r2SCAN+rVV10 with HSE06 band edges run on NaCl (110)/SnO2 (110) finished: valence band offset Ev(film) − Ev(substrate) = 0.121 eV, conduction band offset Ec(film) − Ec(substrate) = 3.95 eV
DFT-r2SCAN run on Co4IrGa5 (P4/mmm) finished: compression modulus = 197 GPa
r2SCAN + SOC run on orthorhombic Ag2PdO2 (Immm), free holes (remark: The undoped crystal's own electrons and holes change the coefficient by 10 μV/K or more up to 10¹⁸ per cm³ at 300 K, up to 10²⁰ at 600 K and up to 10²⁰ at 900 K, and the second set's often at heavier doping and lower temperature too. Those values, of which some even have their sign reversed, hang on the gap, and on giving electrons and holes the same relaxation time. r2SCAN usually makes a gap too narrow. HSE06 gives these bands a gap of 1.10 eV) finished: thermopower S with 1e+18 carriers/cm³ at 600 K = -35 uV/K, thermopower S with 1e+19 carriers/cm³ at 600 K = 102 uV/K, thermopower S with 1e+20 carriers/cm³ at 600 K = 279 uV/K, thermopower S with 1e+21 carriers/cm³ at 600 K = 132 uV/K
DFT-r2SCAN run on Sc3Zr2Si3 (P63/mcm) finished: dNN(Sc–Si) = 2.74 Å, dNN(Zr–Si) = 2.83 Å